Calculated properties

At the PBEsol+DMFT level, IrTiYZn (F-43m, no. 216) (fixed YScIrZn cell) shows an electronic heat capacity coefficient γ of 9.776 mJ/(mol K²).
At the PBEsol+DMFT level, FeNiRh$_2$Zr$_8$ (P422, no. 89) (1/1 SL) shows an electronic heat capacity coefficient γ of 34.80 mJ/(mol K²).
According to PBEsol+DMFT, AuBaP$_2$Rh (I-4m2, no. 119) has an electronic heat capacity coefficient γ of 9.165 mJ/(mol K²).
According to PBEsol+DMFT, BaCo$_2$Ge (P6$_3$/mmc, no. 194) (P = 1.5 GPa) has an electronic heat capacity coefficient γ of 19.004 mJ/(mol K²).